According to HSE06, Mg2Zn3S3Te2 (space group R3m) (-1% uniaxial strain parallel to [1-100]) has a calculated band gap of 1.52 eV.